First-principles data

D022 niobium trialuminide (NbAl3), +1% isotropic strain within the (110) plane by PBEsol+DMFT => coefficient of the T-linear term in the electronic heat capacity 1.716 mJ/(mol K²)
V3Ru2Fe2, (0001) surface slab, ca. 12 Å thick, in the ordered crystal's own setting, outermost Fe sites occupied by Cu by PBEsol+DMFT => coefficient of the T-linear term in the electronic heat capacity 37.254 mJ/(mol K²)
Zr2NiSi2 [C2/m] by PBEsol+DMFT => coefficient of the T-linear term in the electronic heat capacity 9.030 mJ/(mol K²)
Cu3Au3Zn [P63/m] by r²SCAN => E_above_hull 17 meV per atom, crystal binding energy relative to isolated atoms 3.44 eV/atom, density of states at the Fermi level 0.26 per eV per atom, γ_band 4.34 mJ/(mol K²), theoretical density 13.87 g/cm^3, formation energy E_f calculated with spin–orbit coupling (SOC) -0.099 eV/atom
Y6NiSiGe [P-6, no. 174] by PBEsol+DMFT => coefficient of the T-linear term in the electronic heat capacity 27.450 mJ/(mol K²)
NbIrCu4 [F-43m] by PBEsol+DMFT => coefficient of the T-linear term in the electronic heat capacity 2.400 mJ/(mol K²)
PuAsN [Cmcm, no. 63] by r²SCAN => E_above_hull 70 meV per atom, crystal binding energy relative to isolated atoms 4.75 eV/atom, density of states at the Fermi level 0.44 per eV per atom, γ_band 3.12 mJ/(mol K²), theoretical density 10.25 g/cm^3, formation energy E_f calculated with spin–orbit coupling (SOC) -1.157 eV/atom
EuMgNi2Ge2 [P-3m1, no. 164] by r²SCAN => E_above_hull 5 meV per atom, crystal binding energy relative to isolated atoms 4.03 eV/atom, density of states at the Fermi level 0.59 per eV per atom, γ_band 8.40 mJ/(mol K²), theoretical density 6.98 g/cm^3
HfTiZn4Al6 [I-42m, no. 121] by PBEsol+DMFT => coefficient of the T-linear term in the electronic heat capacity 11.35 mJ/(mol K²)
Ti3Te [Pm-3n, no. 223] by PBEsol+DMFT => coefficient of the T-linear term in the electronic heat capacity 18.128 mJ/(mol K²)
Ba2Mg6Au3 [P-62m, no. 189] by r²SCAN => E_above_hull 94 meV per atom, crystal binding energy relative to isolated atoms 2.65 eV/atom, density of states at the Fermi level 0.56 per eV per atom, γ_band 14.4 mJ/(mol K²), theoretical density 5.73 g/cm^3, formation energy E_f calculated with spin–orbit coupling (SOC) -0.422 eV/atom
PtPd2Cd [P4/mmm, no. 123] by PBEsol+DMFT => coefficient of the T-linear term in the electronic heat capacity 6.440 mJ/(mol K²)
AcAuSi [P63/mmc, no. 194] by r²SCAN => E_above_hull 0.0 meV per atom, crystal binding energy relative to isolated atoms 4.77 eV/atom, density of states at the Fermi level 0.30 per eV per atom, γ_band 2.10 mJ/(mol K²), theoretical density 9.91 g/cm^3, formation energy E_f calculated with spin–orbit coupling (SOC) -0.922 eV/atom
Mg2PtBi [P4/mmm, no. 123] by r²SCAN => E_above_hull 104 meV per atom, crystal binding energy relative to isolated atoms 3.33 eV/atom, density of states at the Fermi level 0.37 per eV per atom, γ_band 3.48 mJ/(mol K²), theoretical density 8.94 g/cm^3, formation energy E_f calculated with spin–orbit coupling (SOC) -0.447 eV/atom
Au4Al with Pt on 8 of 16 Au sites and Ga on 1 of 4 Al sites by r²SCAN (remark: it fails the test of stability) => excess volume relative to the pure elements -2.12 %, formation energy -0.358 eV/atom, energy above competing phases 0.13 eV/atom
amorphous Ni46Co38B16 by r²SCAN (remark: a learned potential made the glass) => S_vib(300 K) 3.25 k_B per atom, zero-point energy 45.2 meV per atom
Mo2AlSi3 [P1, no. 1] by r²SCAN => E_above_hull 0.0 meV per atom, crystal binding energy relative to isolated atoms 5.26 eV/atom, density of states at the Fermi level 0.32 per eV per atom, γ_band 4.50 mJ/(mol K²), theoretical density 6.11 g/cm^3
TaCo2 [Fd-3m, no. 227], -1.5% isotropic strain within the (001) plane by PBEsol+DMFT => coefficient of the T-linear term in the electronic heat capacity 16.803 mJ/(mol K²)
Hf2Mo [Cmcm, no. 63], +1% uniaxial deformation along [010] by PBEsol+DMFT => coefficient of the T-linear term in the electronic heat capacity 8.757 mJ/(mol K²)
Sr2Ir4ZnGe3 [P-4m2, no. 115] by r²SCAN => E_above_hull 7 meV per atom, crystal binding energy relative to isolated atoms 5.15 eV/atom, density of states at the Fermi level 0.34 per eV per atom, γ_band 8.0 mJ/(mol K²), theoretical density 10.93 g/cm^3, formation energy E_f calculated with spin–orbit coupling (SOC) -0.607 eV/atom
NbCo2Zn [Fm-3m, no. 225] by PBEsol+DMFT => coefficient of the T-linear term in the electronic heat capacity 17.204 mJ/(mol K²)
Ba4InTaO8 [Cmmm, no. 65] by r²SCAN => molar heat capacity at constant volume at 50 K 81 J/(mol K), molar heat capacity at constant volume at 100 K 171 J/(mol K), molar heat capacity at constant volume at 200 K 259 J/(mol K), molar heat capacity at constant volume at 298 K 298 J/(mol K), molar heat capacity at constant volume at 600 K 333 J/(mol K), molar heat capacity at constant volume at 1000 K 343 J/(mol K)
Ta3V2CN4 [P-6m2, no. 187] by PBEsol+DMFT => coefficient of the T-linear term in the electronic heat capacity 10.45 mJ/(mol K²)
corundum-type vanadium sesquioxide (V2O3) [R-3c, no. 167] by PBEsol+DMFT => coefficient of the T-linear term in the electronic heat capacity 78.30 mJ/(mol K²)
IrPtB [Fdd2] by r²SCAN => E_above_hull 40 meV per atom, crystal binding energy relative to isolated atoms 6.58 eV/atom, density of states at the Fermi level 0.41 per eV per atom, γ_band 2.94 mJ/(mol K²), theoretical density 17.63 g/cm^3, formation energy E_f calculated with spin–orbit coupling (SOC) -0.217 eV/atom
Y2Ni3CuGe4 [P-4m2, no. 115] by r²SCAN => E_above_hull 0.0 meV per atom, crystal binding energy relative to isolated atoms 4.84 eV/atom, density of states at the Fermi level 0.38 per eV per atom, γ_band 9.0 mJ/(mol K²), theoretical density 7.37 g/cm^3
Ca2Pd2Al [C2/c, no. 15] by r²SCAN => lattice vibrational entropy at 50 K 18.5 J/(mol K), lattice vibrational entropy at 100 K 62.0 J/(mol K), lattice vibrational entropy at 200 K 130.5 J/(mol K), lattice vibrational entropy at 298 K 176.5 J/(mol K), lattice vibrational entropy at 600 K 261.5 J/(mol K), lattice vibrational entropy at 1000 K 324.5 J/(mol K)
Co0.73B0.22Zr0.05 metallic glass by r²SCAN (remark: a learned potential made the glass) => S_vib(300 K) 2.99 k_B per atom, zero-point energy 49.8 meV per atom
Y4BiAs2Te [P2/m] by r²SCAN+rVV10 => E_above_hull 15 meV per atom, crystal binding energy relative to isolated atoms 5.20 eV/atom, density of states at the Fermi level 0.26 per eV per atom, γ_band 4.88 mJ/(mol K²), theoretical density 6.45 g/cm^3, formation energy E_f calculated with spin–orbit coupling (SOC) -1.622 eV/atom
NaB(OH)4 [P21/c] by r²SCAN+rVV10 => molar heat capacity at constant volume at 50 K 17 J/(mol K), molar heat capacity at constant volume at 100 K 46 J/(mol K), molar heat capacity at constant volume at 200 K 89 J/(mol K), molar heat capacity at constant volume at 298 K 121 J/(mol K), molar heat capacity at constant volume at 600 K 176 J/(mol K), molar heat capacity at constant volume at 1000 K 205 J/(mol K)
RbHPo [Amm2] by r²SCAN+rVV10 => E_above_hull 16 meV per atom, crystal binding energy relative to isolated atoms 2.46 eV/atom, density of states at the Fermi level 0.47 per eV per atom, γ_band 3.36 mJ/(mol K²), theoretical density 4.97 g/cm^3, formation energy E_f calculated with spin–orbit coupling (SOC) -0.564 eV/atom
Sc2MnGa3 [Fmmm, no. 69] by r²SCAN => E_above_hull 6 meV per atom, crystal binding energy relative to isolated atoms 3.86 eV/atom, density of states at the Fermi level 0.46 per eV per atom, γ_band 6.48 mJ/(mol K²), theoretical density 5.59 g/cm^3